First-principles data

Mo₂Ru₄AgAl [R-3m] (at the lattice parameters of Mo₂Ru₄CuAl) was studied in PBEsol, where its ab-plane electron-phonon resistivity at 300 K equals 57.71 μΩ-cm, its c-axis ρe-ph at 300 K equals 39.17 μΩ-cm, its electron-phonon coupling parameter equals 0.335 and its electron mean free path (EMFP) at 300 K equals 7.217 nm.
Within r2SCAN, Ti₂CoAl₈ [P4/mmm] (at the lattice parameters of Zr₂CoAl₈) is found to have an ab-plane electron-phonon resistivity at 300 K of 18.99 μΩ-cm, a c-axis ρe-ph at 300 K of 50.98 μΩ-cm, an electron-phonon coupling parameter of 0.358 and an electron mean free path (EMFP) at 300 K of 8.171 nm.
YRu6P4 [P-6m2] was studied in r2SCAN, where its ab-plane electron-phonon resistivity at 300 K equals 65.81 μΩ-cm, its c-axis ρe-ph at 300 K equals 20.35 μΩ-cm, its electron-phonon coupling parameter equals 0.346 and its electron mean free path (EMFP) at 300 K equals 6.283 nm.